First-principles data

Q: What does HSE06 give for BaAlGeH (space group P3m1, No. 156) (at 8 gigapascals)?
A: The theoretical minimum direct energy gap is 1.793 eV.

Task: estimate the PBEsol result for the (010) surface of GeSiO4 (space group Pmn21) (17.3 Å film).
Answer: theoretical minimum direct energy gap 3.027 eV

Q: What does PBE0 give for AlBPSb (space group P3m1) (at 9 GPa)?
A: The theoretical minimum direct energy gap is 2.998 eV.

In the lab, ZnTe (sphalerite, F-43m) at ambient pressure shows a band gap of 2.25 eV (at Γ).
Task: estimate the GLLB-SC result for ZnTe (space group F-43m) (at 2 GPa).
Answer: theoretical minimum direct energy gap 2.322 eV

Q: What does PBE give for LiNbO3-type TiFeO3 (biaxially strained by +1% in the (0001) plane, cell otherwise fixed) (remark: doubtful: the gap is so narrow that the bands may be crossed or inverted)?
A: The theoretical minimum direct energy gap is 0.223 eV.

Q: What does GW (G0W0 from PBE) give for cubic KMgCl3?
A: The theoretical minimum direct energy gap is 8.027 eV.

Experiment gives unstrained C (diamond, Fd-3m) a smallest direct gap of 7.3 eV (298 K).
Q: What does PBE give for C (space group Fd-3m, No. 227) (-2% (001) biaxial strain)?
A: The theoretical minimum direct energy gap is 5.452 eV.

Task: estimate the HSE06@PBE result for Ca3AsCl3 (space group Pm-3m, No. 221).
Answer: theoretical minimum direct energy gap 2.832 eV